First-principles data

Crystal, Space group, System, Functional, Remark, Result, lab value
niobium diselenide, No. 166, -, r2SCAN+rVV10, -, monolayer total magnetic moment 0.43 μB per formula unit; monolayer thickness between outermost atomic centers 3.29 Å; single-layer strain on separation from the parent crystal 0.4 %; centre-to-centre layer separation in the crystal 6.45 Å; minimum interlayer atom–atom distance 3.73 Å, -
Ca2HSb, No. 129, -, hybrid DFT (HSE06), -, calculated minimum direct energy gap 1.86 eV, -
O2RbTm, No. 166, H(i) center, DD-RSH-CAM, 4f levels left out, (+/−) level relative to the valence band maximum 4.90 eV; (+/−) level's depth below the conduction band minimum 1.90 eV, -
CoNiIn3, C222, -, DFT-LDA, -, average volume per atom 16.8 Å³/atom, -
Au2BaS3SeSn, No. 1, -, HSE06 with spin–orbit coupling, -, σ/τ at zero doping and T = 900 K 0.00056 ×10¹⁸ per Ω m s, -
AsSnY2, No. 63, -, r2SCAN+rVV10, -, unscreened Drude plasma energy 2.79 eV; smallest principal Drude plasma energy ħω_p 2.19 eV; lowest plasmon frequency 15.12 eV; solar-weighted absorptance of an optically thick sample 59 %; VLT (10 nm film) 35 %; hyperbolic bandwidth 0.00 eV, -
BiPaMoO6, P-31c, -, DFT (r2SCAN), -, convex hull distance ΔE_hull 174 meV per atom; atomization energy per atom 5.91 eV atom⁻¹; mass per unit volume 7.98 g cm⁻³; energy of formation including the spin-orbit interaction -2.383 eV atom⁻¹, -
KCe(SO4)2·H2O, P21/c, -, r2SCAN+U shifted to the HSE06 gap, -, direct absorption edge (α = 1 μm⁻¹) 7.12 eV; calculated E_onset − Eg 2.33 eV; direct absorption edge (α = 10 μm⁻¹) 8.11 eV; direct optical absorption coefficient α at λ = 589 nm 0.00 per μm; photovoltaic efficiency limit of a 0.5 μm film from direct optical transitions 0.0 %, -
O6PdPtSe2, No. 2, "-3% uniaxial strain along [001], other dimensions held", r2SCAN+rVV10, -, calculated lowest direct bandgap 1.466 eV, -
O20Sn3Ti7, No. 65, mobile holes (h⁺), HSE06 with spin–orbit coupling, -, maximum PF/τ at 300 K with a Seebeck coefficient of at least 100 μV/K in magnitude 4.4 ×10¹⁰ W/(m K² s), -
C16H16ClNO3, No. 4, -, r2SCAN+rVV10, -, energy separation between the two highest valence bands 0.00 eV, -
GeIr2SiSr, No. 107, -, DFT (r2SCAN), -, optical reflectivity R at 450 nm 35 %; optical reflectivity R at 550 nm 41 %; optical reflectivity R at 633 nm 44 %; optical reflectivity R at 650 nm 46 %, -
AgCu8, No. 139, +1.6% biaxial strain in the (001) plane, EAM (force field), -, strain energy per atom 2.048 meV per atom; mean in-plane stress σ∥ (positive = tensile) 1.591 GPa, -
BiCaNa, No. 189, -, r2SCAN+rVV10 shifted to the HSE06 gap, -, long-wavelength refractive index 3.26; optical dielectric constant 10.6; refractive index at a wavelength of 589 nm 4.58; optical birefringence (λ → ∞) 0.012; 589 nm birefringence 1.008; direct absorption edge (α = 1 μm⁻¹) 1.03 eV, -
B2BaIr2, No. 139, "(103) facet, Ir termination above B", DFT (r2SCAN), -, tensile surface stress τ averaged over in-plane directions -0.7 N/m, -
orthorhombic silver sulphate, No. 70, -, r2SCAN0, -, enthalpy of formation -1.07 eV atom⁻¹, "formation enthalpy -170.5 kcal/mol (II, 298 K)"